Simulation summary

crystal & symmetry & theory & reflectance at a wavelength of 450 nm [%] & reflectance at a wavelength of 550 nm [%] & reflectance at a wavelength of 633 nm [%] & reflectance at a wavelength of 650 nm [%] \\
\hline
La$_2$ScIn$_3$ & P4/mmm & r²SCAN & 54 & 58 & 58 & 59 \\
YRuIn$_3$ & Pm$\bar{3}$m & r²SCAN & 43 & 53 & 55 & 54 \\
Pd$_5$AuBi$_2$ & Pmma & r²SCAN & 55 & 52 & 55 & 55 \\
MoCrPt$_6$ & P4/mmm & r²SCAN & 64 & 63 & 61 & 62 \\
Rh$_7$Te & Fm$\bar{3}$m & r²SCAN & 71 & 73 & 74 & 74 \\
LaMgGa$_3$ & Cmcm & r²SCAN & 53 & 49 & 50 & 51 \\
CaNi6B4 & P-3m1 & r²SCAN & 40 & 48 & 48 & 48 \\
Y$_2$Sc$_2$CBi$_2$ & I4/mmm & r²SCAN & 41 & 34 & 33 & 34 \\
BaPd$_4$In$_2$Sn & R$\bar{3}$m & r²SCAN & 43 & 50 & 63 & 66 \\
C15 MgCu$_2$ & - & r²SCAN & 64 & 78 & 77 & 76 \\
PdCu$_2$Ag & P4/mmm & r²SCAN & 54 & 60 & 64 & 65 \\
Tb$_2$Ir$_3$Ge$_5$ & Ibam & r²SCAN & 43 & 42 & 42 & 43 \\
Y$_2$Cu$_4$AuGa$_3$ & P$\bar{4}$m2 & r²SCAN & 37 & 62 & 77 & 78 \\
RuRh$_3$ & Pm$\bar{3}$m & r²SCAN & 78 & 81 & 81 & 81 \\
Zr$_9$Mo$_4$Ir & P6$_3$/mmc & r²SCAN & 57 & 58 & 62 & 63 \\
Cu$_4$Zn$_3$Al & I4/mmm & r²SCAN & 55 & 43 & 67 & 77 \\